First-principles data

Crystal; Symmetry; Functional; Net magnetic moment [μB/formula unit]
NbYbO4; #15; r2SCAN; 1.00